Simulation summary

Calculations on orthorhombic Cu2 La3 Rh2 Si4 in Immm with r²SCAN yield a worst-axis resistivity scaling figure of merit ρ$_0$ × λ of 22.5 ×10⁻¹⁶ Ω m².